Calculated properties

When zinc-blende CdSe in F-43m is calculated with MS2, the unit-cell volume is 228.1 Å³, the number of atoms in the cell is 8 and the volume per atom is 28.51 Å³.
We ran WC on zinc-blende ZnS in F-43m and found that its unit-cell volume (8 atoms) is 153.7 Å³ and its volume per atom is 19.22 Å³.
When In3Ga4Sn2 in P-1 is calculated with r2SCAN, the unit-cell volume is 215.9 Å³ and the number of formula units Z is 1.
When Nb9Rh in Cmcm, orthorhombic is calculated with PBE, the unit-cell volume is 723.6 Å³ and the number of atoms in the cell is 40.
We ran HSE06 on K2TiO2(O2) in Cmcm, orthorhombic and found that its unit-cell volume (Z = 4) is 418.6 Å³ and its volume per atom is 14.95 Å³.
When In3SbSe2 in I4/mmm, tetragonal is calculated with LDA, the unit-cell volume is 298.4 Å³ and the number of formula units Z is 2.
When CuMg2InSe4 in Pmn2_1, orthorhombic is calculated with r2SCAN+rVV10, the unit-cell volume is 402.6 Å³ and the number of atoms in the cell is 16.
When ScHf3Nb2 in P-62m is calculated with r2SCAN, the unit-cell volume is 126.8 Å³ and the number of formula units Z is 1.